Calculated properties

Calculations on BaSrSi4O4N4 [P1] with HSE06 hybrid DFT yield an electronic permittivity of 3.29, a refractive index of 1.81, a birefringence of 0.058, a reflectance below the gap of 0.084 and an electronic polarisability of 19.4 Å³ per formula unit. Calculations on pyrochlore Cd$_{2}$Os$_{2}$O$_{7}$ with r²SCAN and HSE06 yield an electronic permittivity of 8.21, an ionic permittivity of 14.9, a refractive index of 2.87, a birefringence of 0.000, a reflectance below the gap of 0.233 and an electronic polarisability of 22.3 Å³ per formula unit. Calculations on Sr4BiO7 [P21] with r²SCAN and HSE06 yield an electronic permittivity of 3.67, an ionic permittivity of 10.8, a refractive index of 1.92, a birefringence of 0.076, a reflectance below the gap of 0.099 and an electronic polarisability of 21.8 Å³ per formula unit. Calculations on Cu2InGaTe4 [I-4] with r²SCAN and r²SCAN+rVV10 yield an electronic permittivity of 11.6, an ionic permittivity of 2.02, a refractive index of 3.40, a birefringence of 0.036, a reflectance below the gap of 0.298 and an electronic polarisability of 42.2 Å³ per formula unit. Calculations on CaMnTe2 [P-3m1] with HSE06 hybrid DFT yield an electronic permittivity of 7.70, a refractive index of 2.77, a birefringence of 0.020, a reflectance below the gap of 0.221 and an electronic polarisability of 18.6 Å³ per formula unit. Calculations on SrV$_{3}$O$_{7}$ [Pnma] with HSE06 hybrid DFT yield an electronic permittivity of 3.46, a refractive index of 1.86, a birefringence of 0.040, a reflectance below the gap of 0.090 and an electronic polarisability of 16.2 Å³ per formula unit. With r²SCAN and HSE06, we obtain for CuCr$_{4}$VSe$_{8}$ [F-43m] an electronic permittivity of 12.4, an ionic permittivity of 3.72, a refractive index of 3.52, a birefringence of 0.000, a reflectance below the gap of 0.311 and an electronic polarisability of 54.9 Å³ per formula unit. Calculations on TlCdZrF$_{7}$ [Cmcm] with HSE06 hybrid DFT yield an electronic permittivity of 2.47, a refractive index of 1.57, a birefringence of 0.017, a reflectance below the gap of 0.049 and an electronic polarisability of 12.6 Å³ per formula unit. With r2SCAN meta-GGA, we obtain for La3(BO3)S3 [P-1] an electronic permittivity of 5.25, an ionic permittivity of 10.9, a refractive index of 2.29, a birefringence of 0.068, a reflectance below the gap of 0.154 and an electronic polarisability of 26.9 Å³ per formula unit. With r2SCAN meta-GGA, we obtain for Sn$_{6}$SiO$_{8}$ [F-43m] (remark: has imaginary modes) an electronic permittivity of 5.02, a refractive index of 2.24, a birefringence of 0.000, a reflectance below the gap of 0.146, an electronic polarisability of 38.0 Å³ per formula unit and a highest polar longitudinal frequency of 860 cm-1. With r²SCAN and r²SCAN+rVV10, we obtain for CsHg$_{2}$Br$_{5}$ [P2$_{1}$/m] an electronic permittivity of 3.91, an ionic permittivity of 11.5, a refractive index of 1.98, a birefringence of 0.217, a reflectance below the gap of 0.108 and an electronic polarisability of 31.7 Å³ per formula unit. Calculations on ZnMnO(PO$_{4}$) [C2/c] with r²SCAN+U and HSE06 yield an electronic permittivity of 3.57, an ionic permittivity of 8.95, a refractive index of 1.89, a birefringence of 0.200, a reflectance below the gap of 0.095 and an electronic polarisability of 9.94 Å³ per formula unit.